{"compound": "Y₃Sc₂InN₆", "space_group": "P3m1", "method": "LDA", "calculated smallest direct gap [eV]": 0.892}
{"compound": "pyrophosphoryl fluoride (P₂O₃F₄)", "space_group": "Pcca", "method": "r2SCAN+rVV10", "volume [Å³ per atom]": 13.3}
{"compound": "CrRhIr2", "space_group": "Ama2", "method": "r²SCAN", "states at the Fermi level [per eV per atom]": 0.85}
{"compound": "indium bismuthide (InBi)", "space_group": "Fm-3m", "method": "r2SCAN+rVV10", "net moment [μB per atom]": 0.00}